crystal & symmetry & case & method & result & experiment \\
\hline
CaRh₂In₂ & P4/mbm & - & r2SCAN meta-GGA & energy above hull (E_hull) 12 meV atom⁻¹; cohesive energy 4.13 eV per atom; electronic DOS g(E_F) 0.31 per eV per atom; unrenormalized Sommerfeld coefficient γ_0 3.70 mJ/(mol K²); calculated density 8.31 g/cm³ & - \\
K₃Ce₃TiSe₈ & R3̄m & - & r²SCAN+rVV10 & energy above hull (E_hull) 65 meV atom⁻¹; cohesive energy 4.64 eV per atom; electronic DOS g(E_F) 0.44 per eV per atom; unrenormalized Sommerfeld coefficient γ_0 15.6 mJ/(mol K²); calculated density 4.29 g/cm³ & - \\
Sc₄Pd₃Al & P4/mmm & - & r2SCAN meta-GGA & energy above hull (E_hull) 15 meV atom⁻¹; cohesive energy 4.80 eV per atom; electronic DOS g(E_F) 0.61 per eV per atom; unrenormalized Sommerfeld coefficient γ_0 11.44 mJ/(mol K²); calculated density 5.97 g/cm³ & - \\
CeCu5Sn & Pnma & - & r2SCAN meta-GGA & energy above hull (E_hull) 17 meV atom⁻¹; cohesive energy 4.06 eV per atom; electronic DOS g(E_F) 0.39 per eV per atom; unrenormalized Sommerfeld coefficient γ_0 6.44 mJ/(mol K²); calculated density 8.68 g/cm³; formation energy per atom including spin-orbit coupling -0.242 eV per atom & - \\
WMoRhPt & Pmmm & - & PBEsol+DMFT & Sommerfeld constant 7.708 mJ/(mol K²) & - \\
TaMoSi & - & (010)-oriented film, approximately 12 Å in thickness, {100}-oriented in the parent tetragonal frame, niobium in place of the outermost tantalum & PBEsol+DMFT & Sommerfeld constant 5.988 mJ/(mol K²) & - \\
C49 TiSi2 & Cmcm & -2% biaxial strain in the (100) plane & PBEsol+DMFT & Sommerfeld constant 1.974 mJ/(mol K²) & unstrained TiSi2 (face-centred orthorhombic, Fddd): Sommerfeld coefficient = 3.36 mJ/(mol K²) (single crystal, low-temperature heat capacity) \\
Ni2CuSb & Fm-3m & - & PBEsol+DMFT & Sommerfeld constant 5.368 mJ/(mol K²) & - \\
SrPd₂AsP & I4mm & - & r2SCAN meta-GGA & energy above hull (E_hull) 15 meV atom⁻¹; cohesive energy 4.12 eV per atom; electronic DOS g(E_F) 0.37 per eV per atom; unrenormalized Sommerfeld coefficient γ_0 4.40 mJ/(mol K²); calculated density 7.20 g/cm³ & - \\
Nb₂VFe & P4/mmm & - & PBEsol+DMFT & Sommerfeld constant 10.440 mJ/(mol K²) & - \\
Sr₃PdIn₃ & C2/m & - & r2SCAN meta-GGA & energy above hull (E_hull) 29 meV atom⁻¹; cohesive energy 2.99 eV per atom; electronic DOS g(E_F) 0.55 per eV per atom; unrenormalized Sommerfeld coefficient γ_0 9.10 mJ/(mol K²); calculated density 5.40 g/cm³ & - \\
TiH2Te2 & C2/m & - & r²SCAN+rVV10 & energy above hull (E_hull) 31 meV atom⁻¹; cohesive energy 3.39 eV per atom; electronic DOS g(E_F) 0.27 per eV per atom; unrenormalized Sommerfeld coefficient γ_0 3.15 mJ/(mol K²); calculated density 4.40 g/cm³; formation energy per atom including spin-orbit coupling -0.466 eV per atom & - \\
LiCu2Si & Fm-3m & at 20 GPa & PET-OMAD-S (machine-learned potential) & minimum optical phonon frequency ω_min at the Γ point (imaginary modes negative) 187.5 cm-1; average linear thermal expansion coefficient at room temperature 10.60 10⁻⁶/K; Grüneisen constant γ at room temperature 1.861; isobaric heat capacity at room temperature 83.16 J/(mol K); entropy at 298.15 K 88.84 J/(mol K) & - \\
Y₃Ni₂Si₂ & Immm & - & r²SCAN+DMFT at 600 K with a fixed double counting & relative DMFT spectral weight of the magnetic ions at the poorer gap edge (taken as 0 for no gap or a gap set by a wide band) 0.00 %; electronic heat capacity coefficient by DMFT 11.13 mJ/(mol K²) & - \\
MgPd4Sb2 & P4/mmm & - & r2SCAN meta-GGA & energy above hull (E_hull) 81 meV atom⁻¹; cohesive energy 3.78 eV per atom; electronic DOS g(E_F) 0.44 per eV per atom; unrenormalized Sommerfeld coefficient γ_0 7.28 mJ/(mol K²); calculated density 9.05 g/cm³; formation energy per atom including spin-orbit coupling -0.459 eV per atom & - \\
CuBeSe₂ & I4̄2d & uniaxial strain ε = +1% along [110] & PBEsol+DMFT & Sommerfeld constant 7.296 mJ/(mol K²) & - \\
ScMg₂Rh₄In & P4/mmm & - & r2SCAN meta-GGA & energy above hull (E_hull) 0.0 meV atom⁻¹; cohesive energy 4.68 eV per atom; electronic DOS g(E_F) 0.36 per eV per atom; unrenormalized Sommerfeld coefficient γ_0 6.80 mJ/(mol K²); calculated density 8.27 g/cm³ & - \\
WMo₂TaO₈ & P2/m & sheared by +3.38% between the [100] and [001] axes & PBEsol+DMFT & Sommerfeld constant 19.82 mJ/(mol K²) & - \\
Ru₂CoAl₃ & P4/mmm & - & PBEsol+DMFT & Sommerfeld constant 11.484 mJ/(mol K²) & - \\
KBiTe₂ & R3̄m & - & r²SCAN+rVV10 & C_V at 50 K 60.4 J/(mol K); C_V at 100 K 86.4 J/(mol K); C_V at 200 K 96.0 J/(mol K); C_V at 298 K 98.0 J/(mol K); C_V at 600 K 99.2 J/(mol K); C_V at 1000 K 99.6 J/(mol K) & - \\
Li₄PaHf₃S₈ & R3̄m & - & r2SCAN meta-GGA & energy above hull (E_hull) 50 meV atom⁻¹; cohesive energy 5.15 eV per atom; electronic DOS g(E_F) 0.29 per eV per atom; unrenormalized Sommerfeld coefficient γ_0 10.9 mJ/(mol K²); calculated density 6.05 g/cm³; formation energy per atom including spin-orbit coupling -1.682 eV per atom & - \\
(110) Ti₂CO surface & I4₁/amd & 4.5 Å thick film & PBEsol+DMFT & Sommerfeld constant 6.224 mJ/(mol K²) & - \\
Y3Pt2 & P4/mbm & - & r2SCAN meta-GGA & energy above hull (E_hull) 31 meV atom⁻¹; cohesive energy 5.85 eV per atom; electronic DOS g(E_F) 0.54 per eV per atom; unrenormalized Sommerfeld coefficient γ_0 6.35 mJ/(mol K²); calculated density 9.18 g/cm³; formation energy per atom including spin-orbit coupling -1.091 eV per atom & - \\
CrRhAs & P6̄2m & - & r2SCAN meta-GGA & phonon contribution to the entropy (T = 50 K) 8.1 J/(mol K); phonon contribution to the entropy (T = 100 K) 30.9 J/(mol K); phonon contribution to the entropy (T = 200 K) 70.5 J/(mol K); phonon contribution to the entropy (T = 298 K) 97.8 J/(mol K); phonon contribution to the entropy (T = 600 K) 148.5 J/(mol K); phonon contribution to the entropy (T = 1000 K) 186.3 J/(mol K) & - \\
Co₂Pd₂Ni₅ & C2/m & - & PBEsol+DMFT & Sommerfeld constant 266.31 mJ/(mol K²) & - \\
(110) AuNiSb surface & F4̄3m & 4.2 Å thick film & PBEsol+DMFT & Sommerfeld constant 7.467 mJ/(mol K²) & - \\
Y₅Co₂In₄ & Pbam & - & r2SCAN meta-GGA & energy above hull (E_hull) 24 meV atom⁻¹; cohesive energy 4.08 eV per atom; electronic DOS g(E_F) 0.52 per eV per atom; unrenormalized Sommerfeld coefficient γ_0 13.4 mJ/(mol K²); calculated density 6.55 g/cm³ & - \\
FeSnSi & I4/mmm & - & PBEsol+DMFT & Sommerfeld constant 3.699 mJ/(mol K²) & - \\
dicalcium nitride hydride (Ca2NH) & Fd3̄m & - & r2SCAN meta-GGA & phonon contribution to the entropy (T = 50 K) 2.8 J/(mol K); phonon contribution to the entropy (T = 100 K) 15.2 J/(mol K); phonon contribution to the entropy (T = 200 K) 46.0 J/(mol K); phonon contribution to the entropy (T = 298 K) 73.2 J/(mol K); phonon contribution to the entropy (T = 600 K) 132.4 J/(mol K); phonon contribution to the entropy (T = 1000 K) 180.8 J/(mol K) & - \\
X2 phase yttrium oxyorthosilicate (Y2SiO5) & - & - & r2SCAN meta-GGA & phonon contribution to the entropy (T = 50 K) 8.0 J/(mol K); phonon contribution to the entropy (T = 100 K) 33.6 J/(mol K); phonon contribution to the entropy (T = 200 K) 92.8 J/(mol K); phonon contribution to the entropy (T = 298 K) 144.0 J/(mol K); phonon contribution to the entropy (T = 600 K) 259.2 J/(mol K); phonon contribution to the entropy (T = 1000 K) 354.4 J/(mol K) & - \\
Ta2Ru3Ga & Cmmm & - & r2SCAN meta-GGA & energy above hull (E_hull) 98 meV atom⁻¹; cohesive energy 6.76 eV per atom; electronic DOS g(E_F) 0.57 per eV per atom; unrenormalized Sommerfeld coefficient γ_0 8.10 mJ/(mol K²); calculated density 13.58 g/cm³; formation energy per atom including spin-orbit coupling -0.489 eV per atom & - \\
B2 RuHf & Pm-3m & - & DFT (PBEsol) & average linear thermal expansion coefficient at room temperature 6.187 10⁻⁶/K; Grüneisen constant γ at room temperature 1.660; isobaric heat capacity at room temperature 48.24 J/(mol K); entropy at 298.15 K 67.58 J/(mol K) & - \\